DFT results

1. NaAl11O17 in R3m, no. 160: DFT-r2SCAN energy above the ground-state hull 17 meV atom⁻¹, cohesive energy 6.29 eV per atom, ρ 3.21 g/cm3; vs experiment: NaAl11O17 (β-alumina, P63/mmc): density 3.25 g/cm³ (298 K)
2. ordered ZnGe0.5Si0.5N2 in P21, no. 4: DFT-r2SCAN energy above the ground-state hull 6 meV atom⁻¹, cohesive energy 4.48 eV per atom, ρ 5.53 g/cm3
3. Rb3YPu2S6 in C2/m, no. 12: r2SCAN+rVV10 energy above the ground-state hull 0.0 meV atom⁻¹, cohesive energy 4.76 eV per atom, ρ 5.08 g/cm3, formation energy with SOC -2.018 eV per atom
4. C10H18 in P21/c, no. 14: r2SCAN+rVV10 energy above the ground-state hull 109 meV atom⁻¹, cohesive energy 4.35 eV per atom, ρ 1.03 g/cm3
5. NaLaI4 in P2/m: r2SCAN+rVV10 energy above the ground-state hull 57 meV atom⁻¹, cohesive energy 3.48 eV per atom, ρ 4.42 g/cm3, formation energy with SOC -1.600 eV per atom
6. CsBiGeTe3 in P21/m, no. 11: r2SCAN+rVV10 energy above the ground-state hull 21 meV atom⁻¹, cohesive energy 2.99 eV per atom, ρ 5.66 g/cm3, formation energy with SOC -0.463 eV per atom
7. Ag3InTiSe4 in P-43m, no. 215: r2SCAN+rVV10 energy above the ground-state hull 162 meV atom⁻¹, cohesive energy 3.59 eV per atom, ρ 5.35 g/cm3
8. Na3Ti2VTe6 in C2/m, no. 12: r2SCAN+rVV10 energy above the ground-state hull 0.0 meV atom⁻¹, cohesive energy 3.69 eV per atom, ρ 5.16 g/cm3, formation energy with SOC -0.919 eV per atom
9. Hg2SO4 in P2/c, no. 13: r2SCAN+rVV10 energy above the ground-state hull 0.0 meV atom⁻¹, cohesive energy 3.36 eV per atom, ρ 7.20 g/cm3, formation energy with SOC -1.070 eV per atom; vs experiment: formation enthalpy -741.99 kJ/mol (298 K)
10. cubic perovskite AgNiF3: r2SCAN+U energy above the ground-state hull 27 meV atom⁻¹, ρ 6.03 g/cm3
11. Cs2HgPb in Cmcm, no. 63: DFT-r2SCAN energy above the ground-state hull 0.0 meV atom⁻¹, cohesive energy 1.49 eV per atom, ρ 5.82 g/cm3, formation energy with SOC -0.365 eV per atom
12. CsBa2Mn2F11 in I4/mmm, no. 139: r2SCAN+U energy above the ground-state hull 8 meV atom⁻¹, ρ 4.37 g/cm3
13. RbCrPuO6 in P21, no. 4: r2SCAN+U energy above the ground-state hull 41 meV atom⁻¹, ρ 4.70 g/cm3
14. PbSnCl6 in R-3, no. 148: r2SCAN+rVV10 energy above the ground-state hull 11 meV atom⁻¹, cohesive energy 3.08 eV per atom, ρ 4.11 g/cm3, formation energy with SOC -1.234 eV per atom
15. Li2PuO4 in Pnma: r2SCAN+U energy above the ground-state hull 14 meV atom⁻¹, ρ 6.71 g/cm3
16. (NH4)2CO3·H2O in Pnma, no. 62: r2SCAN+rVV10 energy above the ground-state hull 0.0 meV atom⁻¹, cohesive energy 3.92 eV per atom, ρ 1.32 g/cm3
17. ordered Ba0.5Sr0.5AgP in P-3m1, no. 164: r2SCAN+rVV10 energy above the ground-state hull 0.0 meV atom⁻¹, cohesive energy 3.83 eV per atom, ρ 5.73 g/cm3
18. MnSe3O9 in Cc: r2SCAN+U energy above the ground-state hull 116 meV atom⁻¹, ρ 3.53 g/cm3
19. Na2SrCeS4 in P2/m: DFT-r2SCAN energy above the ground-state hull 31 meV atom⁻¹, cohesive energy 4.40 eV per atom, ρ 3.38 g/cm3
20. KP2TeO8 in P-3: DFT-r2SCAN energy above the ground-state hull 59 meV atom⁻¹, cohesive energy 4.63 eV per atom, ρ 3.40 g/cm3, formation energy with SOC -1.906 eV per atom
21. BaY2F8 in I-42m, no. 121: DFT-r2SCAN energy above the ground-state hull 138 meV atom⁻¹, cohesive energy 5.87 eV per atom, ρ 4.00 g/cm3; vs experiment: BaY2F8 (C2/m): density 5 g/cm³
22. Be(NH3)4Cl2 in Pna21: r2SCAN+rVV10 energy above the ground-state hull 0.0 meV atom⁻¹, cohesive energy 3.56 eV per atom, ρ 1.37 g/cm3
23. CaSc2Te4 in Cmcm, no. 63: r2SCAN+rVV10 energy above the ground-state hull 41 meV atom⁻¹, cohesive energy 4.49 eV per atom, ρ 5.13 g/cm3, formation energy with SOC -1.531 eV per atom
24. Sr5Nb4O15 in P-3c1, no. 165: DFT-r2SCAN energy above the ground-state hull 0.0 meV atom⁻¹, cohesive energy 6.44 eV per atom, ρ 5.45 g/cm3; vs experiment: Sr5Nb4O15 (phase not stated): density 5.49 g/cm³ (from XRD lattice parameters)